Simulation summary

- ZnSb2 (I4122): optB88-vdW cell volume per atom 28.5 Å³/atom